{"formula": "LiBH4", "sg": "Pnma", "xc": "PBE", "conventional cell volume (24 atoms) [Å³]": 214.1}
{"formula": "GeO3Zn ilmenite", "xc": "PET-OMAD-S (machine-learned potential)", "conventional cell volume (hexagonal axes) [Å³]": 297.4, "number of formula units Z": 6, "volume per atom [Å³]": 9.913}
{"formula": "hexagonal In3Ir2Mg3Pd", "sg": "P-62m", "xc": "SevenNet-l3i5 (machine-learned potential)", "conventional cell volume (Z = 1) [Å³]": 161.5}
{"formula": "tetragonal Cs2Na2SeTe", "sg": "P4mm", "xc": "PET-OMAD-S (machine-learned potential)", "conventional cell volume [Å³]": 214.5, "number of atoms in the cell": 6}